Calculated properties

crystal  space group  method  result
RaIn2O4  P21/m  DFT-r2SCAN  hole eff. mass (10° from a) 2.0 m_e; hole effective mass along b 2.9 m_e; hole effective mass at 10 degrees from the direction perpendicular to the ab plane 3.3 m_e
C4H12N2O8SeU  C2/m  r2SCAN shifted to the HSE06 gap + SOC  n (λ = 589 nm, E at 28° to c) 1.63; refractive index along the b axis at 589 nm 1.70; refractive index n at 34° from [100] (λ = 589 nm) 1.70